crystal & symmetry & functional & volume of the conventional unit cell (Z = 2) [Å³] & volume per atom [Å³] \\
\hline
NaSrNbVO$_6$ & P2$_1$ & r2SCAN & 239.0 & 11.95 \\